orthorhombic Cu1 Hf2 La1 N4 in Cmcm, #63, point defect Al<sub>Hf</sub>, Δμ from equilibrium with the host's decomposition products
functional: r2SCAN with HSE06 band edges
formation energy at the VBM for charge state 0: 3.12 eV
formation energy at the VBM for charge state -1: 3.12 eV

orthorhombic O3 Sr1 in Aea2, #41, point defect F<sub>O</sub>, 8b site (0.12, 0.14, 0.62), in equilibrium with the compound's decomposition products
functional: r2SCAN with HSE06 band edges
remark: further charges may be stable; Its formation energy is below zero at every Fermi level, so either the crystal takes up this defect in bulk, or a competing phase that would limit it isn't listed
formation energy at the VBM for charge state 0: -0.38 eV
formation energy at the VBM for charge state -1: 1.34 eV

trigonal Ca1 Mg2 N2 in P-3m1, #164, point defect Co<sub>Mg</sub>, in the growth limit that most favours this defect
functional: r2SCAN with HSE06 band edges
formation energy at the VBM for charge state +2: -0.54 eV
formation energy at the VBM for charge state 0: 1.05 eV
formation energy at the VBM for charge state -1: 3.56 eV
formation energy at the VBM for charge state -2: 7.20 eV

B1 SrO, point defect C<sub>O</sub>, in the growth limit that most favours this defect
functional: r2SCAN with HSE06 band edges
remark: further charges may be stable
formation energy at the VBM for charge state -2: 10.87 eV

Ba3MgTa2O9 in P-3m1, Mg on Ba's site, site 1a at 0 0 0, in the growth that favours it most
functional: r2SCAN with HSE06 band edges
formation energy at the VBM for charge state +2: 1.43 eV
formation energy at the VBM for charge state 0: 1.74 eV

cubic C3 O9 Y2 in I2<sub>1</sub>3, #199, point defect N<sub>O</sub>, 24c site (0.0, 0.37, 0.27), most favorable growth conditions for this defect
functional: r2SCAN with HSE06 band edges
formation energy at the VBM for charge state +3: -0.89 eV
formation energy at the VBM for charge state 0: 3.42 eV
formation energy at the VBM for charge state -1: 6.62 eV

beta-GaSe, point defect H<sub>i</sub>, in the growth limit that most favours this defect
functional: r2SCAN+rVV10 with HSE06 band edges
formation energy at the VBM for charge state +1: 1.15 eV
formation energy at the VBM for charge state 0: 2.27 eV
formation energy at the VBM for charge state -1: 2.70 eV

stillwellite-type BaBPO<sub>5</sub>, point defect Ge<sub>B</sub>, in the growth limit that most favours this defect
functional: r2SCAN with HSE06 band edges
remark: further charges may be stable
formation energy at the VBM for charge state 0: 2.31 eV
formation energy at the VBM for charge state -1: 5.72 eV